r²SCAN gives orthorhombic Yb$_{2}$Ga (Pnma, orthorhombic) a unit cell volume (Z = 4) of 310.9 Å³.

PET-OMat-S (machine-learned potential) predicts that monoclinic SrZn$_{2}$P$_{2}$ (C2/m, monoclinic) has a unit cell volume (10 atoms) of 209.3 Å³.

r²SCAN gives rhombohedral Ge$_{2}$TeS (R-3m, rhombohedral) a unit cell volume (hexagonal axes) of 276.1 Å³ and a number of formula units Z of 3.

HSE gives rhombohedral ZnAlPSe (R3m, rhombohedral) a unit cell volume (hexagonal axes, 12 atoms) of 259.9 Å³.